Computed values

TiNbGe in P4/nmm
functional: MS2
unit cell volume: 96.86 Å³
number of formula units Z: 2

orthorhombic indium monosulfide in No. 58
functional: SG4
remark: doubtful: it relaxed to a cell whose proportions differ from the given one's by over 8%
unit cell volume: 180.4 Å³
number of formula units Z: 4
volume per atom: 22.55 Å³